{"compound": "SrYPd4In2", "space_group": "P-6m2", "system": "(0001) surface, ending in Sr over Pd", "method": "DFT (r2SCAN)", "electron work function [eV]": 2.50}